Simulation summary

orthorhombic MgSeO3 [Pnma], point defect Al_Mg, in the growth that favours it most / r2SCAN with HSE06 band edges (remark: further charges may be stable) / defect formation energy at the valence band maximum (q = +1): -0.68 eV
Nb2MoO8 [P1], interstitial O, in the growth that favours it most / r2SCAN with HSE06 band edges / defect formation energy at the valence band maximum (q = +4): -1.89 eV / defect formation energy at the valence band maximum (q = +3): -1.85 eV / defect formation energy at the valence band maximum (q = +1): 0.25 eV / defect formation energy at the valence band maximum (q = 0): 2.19 eV / defect formation energy at the valence band maximum (q = -1): 4.68 eV / defect formation energy at the valence band maximum (q = -2): 6.33 eV
tetragonal ordered CuIn0.5Al0.5Te2 [I-42m], point defect V_In, in the growth that favours it most / r2SCAN+rVV10 with HSE06 band edges (remark: further charges may be stable) / defect formation energy at the valence band maximum (q = 0): 2.25 eV / defect formation energy at the valence band maximum (q = -1): 2.31 eV / defect formation energy at the valence band maximum (q = -2): 2.68 eV / defect formation energy at the valence band maximum (q = -3): 3.38 eV
triclinic ordered GeSe0.25S0.75 [P-1], point defect F_S, site 2i at 0.3 0.81 0.85, in the growth that favours it most / r2SCAN+rVV10 with HSE06 band edges / defect formation energy at the valence band maximum (q = +1): 0.50 eV / defect formation energy at the valence band maximum (q = 0): 1.53 eV / defect formation energy at the valence band maximum (q = -1): 2.29 eV
monoclinic TlSbP2S6 [P2_1], point defect Se_S, site 2a at 0.17 0.41 0.52, in the growth that favours it most / r2SCAN+rVV10 with HSE06 band edges (remark: further charges may be stable) / defect formation energy at the valence band maximum (q = +1): -0.13 eV / defect formation energy at the valence band maximum (q = 0): -0.01 eV
Ag3HfF7 [Cm], Ag vacancy, site 4b at 0.01 0.21 0.6, in the growth that favours it most / r2SCAN with HSE06 band edges (remark: further charges may be stable) / defect formation energy at the valence band maximum (q = 0): 0.05 eV / defect formation energy at the valence band maximum (q = -1): 2.02 eV
cubic Nb3Sb2Te5 [I-43m], point defect V_Sb, in the growth that favours it most / r2SCAN with HSE06 band edges / defect formation energy at the valence band maximum (q = +2): 1.54 eV / defect formation energy at the valence band maximum (q = +1): 1.46 eV / defect formation energy at the valence band maximum (q = 0): 2.07 eV / defect formation energy at the valence band maximum (q = -1): 2.74 eV / defect formation energy at the valence band maximum (q = -2): 3.61 eV / defect formation energy at the valence band maximum (q = -3): 4.93 eV
cubic K2Te [Fm-3m], point defect Te_i, in the growth that favours it most / r2SCAN+rVV10 with HSE06 band edges (remark: further charges may be stable) / defect formation energy at the valence band maximum (q = +3): 1.01 eV / defect formation energy at the valence band maximum (q = +2): 0.38 eV / defect formation energy at the valence band maximum (q = +1): 0.90 eV / defect formation energy at the valence band maximum (q = 0): 1.28 eV / defect formation energy at the valence band maximum (q = -1): 3.15 eV / defect formation energy at the valence band maximum (q = -2): 5.39 eV
monoclinic ZrO2, point defect Ru_i, in the growth that favours it most / r2SCAN with HSE06 band edges (remark: further charges may be stable) / defect formation energy at the valence band maximum (q = +4): -4.79 eV / defect formation energy at the valence band maximum (q = +3): -3.52 eV / defect formation energy at the valence band maximum (q = +2): -1.56 eV / defect formation energy at the valence band maximum (q = 0): 4.77 eV / defect formation energy at the valence band maximum (q = -1): 9.38 eV / defect formation energy at the valence band maximum (q = -2): 13.70 eV
monoclinic HgCu2GeSeS3 [Cm], point defect Sm_Hg, in the growth that favours it most / r2SCAN with HSE06 band edges / defect formation energy at the valence band maximum (q = +1): 0.75 eV / defect formation energy at the valence band maximum (q = 0): 1.68 eV
hexagonal AgBaSb [P6_3/mmc], point defect V_Sb, in the growth that favours it most / r2SCAN+rVV10 with HSE06 band edges / defect formation energy at the valence band maximum (q = +2): 2.15 eV / defect formation energy at the valence band maximum (q = +1): 1.38 eV
C16H6O8Pb2 [C2/m], F on O's site, site 8j at 0.2 0.19 0.79, in equilibrium with the phases into which the crystal would decompose / r2SCAN+rVV10 with HSE06 band edges / defect formation energy at the valence band maximum (q = +1): 0.16 eV / defect formation energy at the valence band maximum (q = 0): 2.45 eV / defect formation energy at the valence band maximum (q = -1): 4.83 eV